According to r2SCAN, Ni<sub>3</sub>RhPt<sub>4</sub> (I4/mmm, #139) has a unit-cell volume (Z = 2) of 216.5 Å³.
According to PBEsol, ZrTi5Ge3 (Amm2) has a unit-cell volume of 299.4 Å³ and a number of atoms in the cell of 18.
According to vdW-DF, GaAlNP (Cc, #9) has a unit-cell volume of 257.1 Å³ and a number of atoms in the cell of 16.
According to r2SCAN+U, LiV2O4 (Imma) has a unit-cell volume of 286.4 Å³ and a number of atoms in the cell of 28.
According to PBEsol, SrMgF4 (P4/mmm) has a unit-cell volume (6 atoms) of 77.77 Å³.
According to r2SCAN, Pd8GeAs2 (C2/m) has a unit-cell volume (Z = 2) of 336.4 Å³ and a volume per atom of 15.29 Å³.
At the BEEF-vdW level, KVCl<sub>6</sub> (R-3, #148) shows a unit-cell volume (hexagonal axes) of 674.2 Å³ and a number of atoms in the cell of 24.
At the r2SCAN+U+rVV10 level, (NH4)2TiF5 (Pnma) shows a unit-cell volume (Z = 4) of 524.8 Å³.
At the HSE06 level, PbSnO<sub>3</sub> (R-3c, #167) shows a unit-cell volume (hexagonal axes) of 402.9 Å³, a number of formula units Z of 6 and a volume per atom of 13.43 Å³.
According to PBEsol, Pd<sub>6</sub>AlSn<sub>2</sub> (P-62m, #189) has a unit-cell volume (9 atoms) of 143.6 Å³.
According to TPSS, Mg6SiSnGe (Imm2) has a unit-cell volume (18 atoms) of 417.0 Å³.
At the GFN1-xTB (tight binding) level, RuCo<sub>4</sub>Si<sub>10</sub> (Immm, #71) shows a unit-cell volume (30 atoms) of 427.4 Å³ and a volume per atom of 14.25 Å³.
At the PBE+D3 level, Si<sub>2</sub>GeO<sub>6</sub> (C222, #21) shows a unit-cell volume (18 atoms) of 264.7 Å³.
At the PBEsol level, MoReSi (P-62m, #189) shows a unit-cell volume of 125.5 Å³, a number of atoms in the cell of 9 and a volume per atom of 13.95 Å³.
According to SCAN+rVV10, BaSrSc<sub>4</sub>O<sub>8</sub> (P-31m, #162) has a unit-cell volume of 231.1 Å³, a number of atoms in the cell of 14 and a volume per atom of 16.50 Å³.
According to r2SCAN, Cs<sub>3</sub>PbF<sub>5</sub> (Pm, #6) has a unit-cell volume (9 atoms) of 222.3 Å³ and a volume per atom of 24.70 Å³.
At the SevenNet-0 (machine-learned potential) level, GaInAsSb (R3m, #160) shows a unit-cell volume (hexagonal axes) of 357.6 Å³, a number of atoms in the cell of 12 and a volume per atom of 29.80 Å³.
At the r2SCAN level, YGa<sub>2</sub>AlN<sub>4</sub> (Pmm2, #25) shows a unit-cell volume of 100.2 Å³ and a number of formula units Z of 1.
According to rVV10, C4H4Cl2HgN2O (P21/c) has a unit-cell volume of 738.6 Å³ and a number of atoms in the cell of 56.
At the PBEsol level, Zn5Ge (C2/m) shows a unit-cell volume of 180.1 Å³ and a number of atoms in the cell of 12.
According to LDA, InGa2AlAs4 (Cm) has a unit-cell volume (16 atoms) of 375.7 Å³.
According to PBEsol, Ba<sub>2</sub>Sc<sub>4</sub>HfZrO<sub>12</sub> (Pm, #6) has a unit-cell volume of 250.7 Å³ and a number of atoms in the cell of 20.
At the HSE06 level, CuNiV4O12 (C2) shows a unit-cell volume of 474.8 Å³, a number of atoms in the cell of 36 and a volume per atom of 13.19 Å³.
At the r2SCAN+U level, V<sub>5</sub>F<sub>18</sub> (P-31m, #162) shows a unit-cell volume (Z = 1) of 369.6 Å³ and a volume per atom of 16.07 Å³.
According to r2SCAN+rVV10, Sc<sub>2</sub>CoGa (P4/mmm, #123) has a unit-cell volume of 68.52 Å³ and a number of atoms in the cell of 4.
At the HSE06 level, MgCd<sub>3</sub>SeTe<sub>3</sub> (P3m1, #156) shows a unit-cell volume (8 atoms) of 266.6 Å³ and a volume per atom of 33.33 Å³.
According to PET-MAD-S 1.6 (machine-learned potential), CdSn<sub>4</sub>Se<sub>5</sub> (I4/m, #87) has a unit-cell volume (Z = 2) of 532.2 Å³.
According to r2SCAN, Ni3Fe (P63/mmc) has a unit-cell volume of 86.68 Å³ and a number of atoms in the cell of 8.
According to HSE03+SOC, Au<sub>2</sub>TeS (Cmc2<sub>1</sub>, #36) (remark: doubtful: it relaxed to a cell whose proportions differ from the given one's by over 8%) has a unit-cell volume (16 atoms) of 415.7 Å³ and a volume per atom of 25.98 Å³.
At the LDA level, TaRu (P4/nmm) shows a unit-cell volume (Z = 2) of 61.50 Å³ and a volume per atom of 15.38 Å³.
According to HSEsol, Ni3S2 (R32) has a unit-cell volume (hexagonal axes) of 189.5 Å³ and a number of formula units Z of 3.
At the r2SCAN+rVV10 level, BaHf(BO3)2 (R-3c) shows a unit-cell volume (hexagonal axes, 60 atoms) of 769.8 Å³.